{"formula": "CsS₂TeTl", "sg": "Cc", "xc": "a fit to the RPA's screening (on r2SCAN's bands)", "inverse screening length [Å⁻¹]": 1.17}
{"formula": "alpha′-Ga₂S₃", "sg": "Cc", "xc": "a fit to the RPA's screening (on r2SCAN's bands)", "inverse screening length [Å⁻¹]": 1.25}
{"formula": "As₂AuNa₅", "sg": "R3̄m", "xc": "a fit to the RPA's screening (on r2SCAN's bands)", "inverse screening length [Å⁻¹]": 1.06}
{"formula": "AgCdCsSe₂", "sg": "Cmme", "xc": "a fit to the RPA's screening (on r2SCAN's bands)", "inverse screening length [Å⁻¹]": 1.20}
{"formula": "Cd₂O₄Si", "sg": "I4̄2m", "xc": "a fit to the RPA's screening (on r2SCAN's bands)", "inverse screening length [Å⁻¹]": 1.34}
{"formula": "ClNO₂Rb₂", "sg": "Pmc2₁", "xc": "a fit to the RPA's screening (on r2SCAN's bands)", "inverse screening length [Å⁻¹]": 1.34}
{"formula": "Ga₂I₄Sn", "sg": "C2/m", "xc": "a fit to the RPA's screening (on r2SCAN's bands)", "inverse screening length [Å⁻¹]": 1.10}
{"formula": "ordered Hf₀.₅Zr₀.₅O₂", "sg": "I4̄m2", "xc": "a fit to the RPA's screening (on r2SCAN's bands)", "inverse screening length [Å⁻¹]": 1.38}